{"compound": "HfPdGe", "space_group": "F4̄3m", "method": "r2SCAN+rVV10", "magnetic moment [μB/formula unit]": 0.00}
{"compound": "CrTiO₄", "space_group": "I4₁/a", "method": "r2SCAN+U", "magnetic moment per formula unit [μB]": 2.00}
{"compound": "MnVF6", "space_group": "R-3", "method": "PBEsol", "remark": "other calculations of this phase find no net moment", "magnetic moment [μB/formula unit]": 6.0}
{"compound": "Pd₂PtNi₅", "space_group": "Cmmm", "method": "r²SCAN", "remark": "another spin order may be lower", "total spin moment per formula unit [μB]": 5.14}